DFT results

crystal & space group & functional & result \\
\hline
Hf$_{3}$SnC$_{2}$ & #194 & r2SCAN & hafnium 5d occupation number per atom 2.9; tin 5s occupation number per atom 1.4; Sn 5s-band center vs. E$_{F}$ (occupied states) -7.92 eV; tin 5p occupation number per atom 2.8; Sn 5p-band center vs. E$_{F}$ (occupied states) -3.44 eV; carbon 2p occupation number per atom 3.3 \\
Ho$_{4}$Ni$_{2}$InGe$_{4}$ & #12 & r2SCAN & holmium 5d occupation number per atom 2.2; Ho 5d-band center vs. E$_{F}$ (occupied states) -2.61 eV; nickel 3d occupation number per atom 8.9; Ni 3d-band center vs. E$_{F}$ (occupied states) -1.99 eV; indium 5s occupation number per atom 1.1; In 5s-band center vs. E$_{F}$ (occupied states) -6.10 eV \\
ScPd2Zn10 & Fmmm & r2SCAN & scandium 3d occupation number per atom 2.1; Sc 3d-band center vs. E$_{F}$ (occupied states) -1.59 eV; palladium 4d occupation number per atom 9.5; Pd 4d-band center vs. E$_{F}$ (occupied states) -3.44 eV; zinc 3d occupation number per atom 10; Zn 3d-band center vs. E$_{F}$ (occupied states) -7.59 eV \\
Hg2(H4TeO6)(H6TeO6)·2H2O & P-1 & r²SCAN+rVV10 & mercury 5d occupation number per atom 9.9; Hg 5d-band center vs. VBM (occupied states) -4.51 eV; hydrogen 1s occupation number per atom 0.3; H 1s-band center vs. VBM (occupied states) -6.69 eV; tellurium 5s occupation number per atom 0.7; Te 5s-band center vs. VBM (occupied states) -10.62 eV \\
NiSiSe & Pca21 & r2SCAN & nickel 3d occupation number per atom 8.8; Ni 3d-band center vs. VBM (occupied states) -2.33 eV; silicon 3p occupation number per atom 2.6; Si 3p-band center vs. VBM (occupied states) -3.56 eV; selenium 4p occupation number per atom 4.4; Se 4p-band center vs. VBM (occupied states) -3.79 eV \\
Lu$_{4}$O$_{4}$Se$_{3}$ & #38 & r2SCAN & lutetium 5d occupation number per atom 1.3; Lu 5d-band center vs. VBM (occupied states) -4.26 eV; lutetium 4f occupation number per atom 14; Lu 4f-band center vs. VBM (occupied states) -4.21 eV; oxygen 2p occupation number per atom 4.9; O 2p-band center vs. VBM (occupied states) -4.21 eV \\
Ag$_{3}$Li$_{4}$RbF$_{12}$ & Im$\bar{3}$ & r2SCAN & rubidium 4p occupation number per atom 5.9; Rb 4p-band center vs. E$_{F}$ (occupied states) -7.87 eV; silver 4d occupation number per atom 9.1; Ag 4d-band center vs. E$_{F}$ (occupied states) -3.14 eV; fluorine 2p occupation number per atom 5.6; F 2p-band center vs. E$_{F}$ (occupied states) -3.28 eV \\
CsAgPb$_{2}$Br$_{6}$ & #146 & r²SCAN+rVV10 & lead 6p occupation number per atom 1.4; bromine 4p occupation number per atom 5.5; Br 4p-band center vs. VBM (occupied states) -2.00 eV \\
Hf$_{2}$ZrPd$_{4}$As$_{4}$ & #6 & r2SCAN & hafnium 5d occupation number per atom 3.0; Hf 5d-band center vs. E$_{F}$ (occupied states) -3.18 eV; zirconium 4d occupation number per atom 3.1; Zr 4d-band center vs. E$_{F}$ (occupied states) -3.01 eV; palladium 4d occupation number per atom 9.2; Pd 4d-band center vs. E$_{F}$ (occupied states) -3.72 eV \\
BaIrO$_{3}$ & #15 & r2SCAN & barium 5p occupation number per atom 5.9; Ba 5p-band center vs. E$_{F}$ (occupied states) -12.08 eV; iridium 5d occupation number per atom 6.7; Ir 5d-band center vs. E$_{F}$ (occupied states) -3.74 eV; oxygen 2p occupation number per atom 5.0; O 2p-band center vs. E$_{F}$ (occupied states) -4.23 eV \\
Rb$_{3}$PaNp$_{3}$S$_{8}$ & #166 & r²SCAN+rVV10 & neptunium 5f occupation number per atom 4.2; Np 5f-band center vs. VBM (occupied states) -1.07 eV; sulfur 3p occupation number per atom 4.7; S 3p-band center vs. VBM (occupied states) -3.60 eV \\
KAg2AcI6 & R-3 & r²SCAN+rVV10 & potassium 3p occupation number per atom 6.0; K 3p-band center vs. VBM (occupied states) -12.68 eV; silver 4d occupation number per atom 9.9; Ag 4d-band center vs. VBM (occupied states) -2.30 eV; actinium 6d occupation number per atom 1.7; actinium 5f occupation number per atom 0.5 \\
La$_{2}$Cu$_{15}$Ag$_{2}$ & #166 & r2SCAN & silver 4d occupation number per atom 9.8; Ag 4d-band center vs. E$_{F}$ (occupied states) -5.49 eV \\
C$_{18}$H$_{14}$BrN & #1 & r²SCAN+rVV10 & carbon 2p occupation number per atom 2.8; C 2p-band center vs. VBM (occupied states) -4.83 eV; hydrogen 1s occupation number per atom 0.7; H 1s-band center vs. VBM (occupied states) -5.92 eV; nitrogen 2p occupation number per atom 3.5; N 2p-band center vs. VBM (occupied states) -3.56 eV \\
C$_{6}$H$_{17}$Cl$_{3}$GeO$_{2}$P$_{2}$ & #2 & r²SCAN+rVV10 & carbon 2p occupation number per atom 3.5; C 2p-band center vs. VBM (occupied states) -5.09 eV; phosphorus 3p occupation number per atom 1.7; P 3p-band center vs. VBM (occupied states) -5.47 eV; oxygen 2p occupation number per atom 5.0; O 2p-band center vs. VBM (occupied states) -3.92 eV \\
MnCl2·2H2O & C2/m & r²SCAN+U+rVV10 & manganese 3d occupation number per atom 5.2; Mn 3d-band center vs. VBM (occupied states) -2.35 eV; oxygen 2p occupation number per atom 5.1; O 2p-band center vs. VBM (occupied states) -5.03 eV; hydrogen 1s occupation number per atom 0.4; H 1s-band center vs. VBM (occupied states) -7.84 eV \\